Simulation summary

CaY4Rh5 in P4/mmm by r²SCAN → 4d-projected electron count per Y site in the occupied bands 2.0, EF-referenced center of mass of the occupied Y 4d partial DOS -2.44 eV, 4d-projected electron count per Rh site in the occupied bands 8.5, EF-referenced center of mass of the occupied Rh 4d partial DOS -2.24 eV
KTlFeBr5 in C2/c by r2SCAN+U+rVV10 → 3p-projected electron count per K site in the occupied bands 6.0, occupied K 3p band center relative to the valence band maximum -12.33 eV, 6s-projected electron count per Tl site in the occupied bands 2.0, occupied Tl 6s band center relative to the valence band maximum -3.44 eV, 6p-projected electron count per Tl site in the occupied bands 0.8, 3d-projected electron count per Fe site in the occupied bands 5.9